First-principles data

formula  space group  case  method  remark  result  measured
AgCuUSr₂S₅  Cm, monoclinic  -  GGA-PBEsol  -  largest atomic spin magnetic moment 1.962 Bohr magnetons; ΔE_mix vs. C2/m Sr₂UCu₂S₅ and C2/m Sr₂UAg₂S₅ 6.707 meV/atom  -
amorphous HfO2  -  Te on Hf's site  HSE  this method failed its lab check; a learned potential made the glass  site-to-site standard deviation of the ε(+2/+1) transition level relative to the valence band maximum 0.32 eV; site-to-site standard deviation of the ε(+1/0) transition level relative to the valence band maximum 0.16 eV; site-to-site standard deviation of the ε(0/-1) transition level relative to the valence band maximum 0.50 eV; site-to-site standard deviation of the ε(+2/0) transition level relative to the valence band maximum 0.23 eV  -
MnVCaP₂  I-4m2, tetragonal  -  r²SCAN  -  logarithmic volume derivative of the magnetic moment 0.85; bulk modulus 56.1 GPa  -
C13H11N  P21  -  HSE  -  computed Eg^dir 3.96 eV; computed band gap with SOC 3.87 eV  -
Pd₄Si  Fdd2, orthorhombic  -  r²SCAN  -  average volume per atom 15.2 Å3/atom  -
InLa₃O₆  Ia-3, cubic  -  HSE  -  computed Eg^dir 3.32 eV; computed band gap with SOC 3.06 eV  -
InSbP₄O₁₄  Pna2₁, orthorhombic  neutral V_In defect, In-rich  r²SCAN  -  formation energy without structural relaxation 12.80 eV; ΔM_net 3 Bohr magnetons  -
Rb₂H₇P₃O₉  P-1, triclinic  positive charge carriers (holes)  r²SCAN+SOC  The holes are so heavy that they may hop rather than move in bands, which the calculation assumes  peak τ-scaled power factor σS²/τ at room temperature 2.9 ×10¹⁰ W/(m K² s); peak τ-scaled power factor σS²/τ at 900 K 2.3 ×10¹⁰ W/(m K² s)  -
Ga₇Ni₁₂GeAs₄ (22-41) surface  P-6m2, hexagonal  no spin  r²SCAN  -  surface energy γ 1.32 J m⁻²  -
Sc3SbGa4O12  P2  -  MACE-MPA-0+D3(BJ) (machine-learned potential)  -  bulk modulus K 107 GPa  -
WCu3  Pm-3m  -  GGA-PBEsol  without LO-TO splitting  highest-frequency Γ mode without LO–TO splitting 190 cm^-1  -
AuY₂Si  Amm2, orthorhombic  -  r²SCAN  -  N(EF) including spin-orbit coupling 0.33 per eV per atom  -
crystalline TiZrN₂ gate electrode on HfSiO₄, interfacial oxygen 7 nm⁻²  -  -  r²SCAN  a learned potential made the glass  vacuum WF of the gate electrode with the dielectric removed 4.563 eV  -
C24H32N10O10Zn  P-1  -  r²SCAN+rVV10  -  energy offset between the first and second valence bands 0.03 eV  -
TaN(100) (Fm-3m) deposited on YScO₃(100) (Pnma)  -  -  r²SCAN+rVV10  this method failed a lab check: work of separation  work of separation (WoS) 2.42 J m⁻²  -
C₂₆H₃₂N₄NiO₄P₂S₄  P-1, triclinic  -  r²SCAN+rVV10  -  computed Eg^dir 2.68 eV  -
Au₂SmSi₂  I4/mmm, tetragonal  -  r²SCAN  -  energy below which phonons contribute half of the electrical resistivity at 77 K 8.7 meV  -
ordered MgSe₀.₅S₀.₅  R-3m, rhombohedral  F_S defect  r²SCAN with HSE06 band edges  -  unpaired electron count at charge +1 0.00; unpaired electron count at charge 0 1  -
Pu₂SrSe₄  Cmcm, orthorhombic  -  r²SCAN+rVV10  -  average volume per atom 29.1 Å3/atom  -
TiGe2  P6222  -  HISS  -  computed VBM–CBM gap 0.00 eV  TiGe2 (Fddd): band gap = 0 eV (metallic, no gap)
Zr₂N₂Se  P6₃/mmc, hexagonal  As_Se defect, in the growth that favours it most  r²SCAN with HSE06 band edges  -  energy of defect formation with the Fermi level at the gap centre 0.51 eV  -
Al₅GaP₅As  P3m1, trigonal  -1.2% biaxial strain in the (0001) plane  HSE  -  computed VBM–CBM gap 1.82 eV  -
Ni₆La₆P₁₇  I-43m, cubic  -  r²SCAN  -  lanthanum 5d occupation number per atom 2.0; centre of gravity of the occupied La 5d states with respect to the Fermi energy -3.21 eV; lanthanum 4f occupation number per atom 0.2; centre of gravity of the occupied La 4f states with respect to the Fermi energy -1.87 eV; nickel 3d occupation number per atom 8.8; centre of gravity of the occupied Ni 3d states with respect to the Fermi energy -2.37 eV  -
Sr2RuSbO6  P21/c  -  r²SCAN  -  second-order elastic constant C11 243 GPa; second-order elastic constant C12 136 GPa; second-order elastic constant C13 129 GPa; second-order elastic constant C22 238 GPa; second-order elastic constant C23 110 GPa; second-order elastic constant C33 273 GPa  -
ordered Hg₀.₈Zn₀.₂Se  R3m, rhombohedral  -  r²SCAN  -  shear modulus of elasticity 15 GPa; Young's modulus 41 GPa  -
ZnRh₂Ba  R3m, rhombohedral  -  r²SCAN  -  lightness in the CIE L*a*b* color space 76; color coordinate a* -1; CIELAB yellow-blue coordinate b* 4; chroma in the CIE L*a*b* colour space 4  -
La₆GeS₃Cl₂  C2/m, monoclinic  -  HSE  -  computed VBM–CBM gap 0.00 eV  -
CuAm2(SO4)2(TeO3)2  P-1  -  r²SCAN  -  m(Cu) -0.69 Bohr magnetons; m(Am) 5.47 Bohr magnetons  -
ZnNb₂Zr₂  I4/mmm, tetragonal  -  HSEsol  -  computed VBM–CBM gap 0.00 eV  -
Bi₂OS₂(001) (P4/nmm) deposited on InSb(110) (F-43m)  -  -  r²SCAN+rVV10 with HSE06 band edges  -  barrier height for holes going from the film to the substrate -0.835 eV  -
MgF₂(100) (P4₂/mnm) deposited on Ag₂SiO₃(011) (P2₁2₁2₁)  -  -  r²SCAN+rVV10 with HSE06 band edges  -  barrier height for holes going from the film to the substrate -3.18 eV; barrier height for electrons going from the substrate to the film 4.44 eV  -
PdIrCa₆Sr₂  Fm-3m, cubic  -  r²SCAN  -  second-order elastic constant C11 53.4 GPa; second-order elastic constant C12 14.9 GPa; second-order elastic constant C44 13.4 GPa  -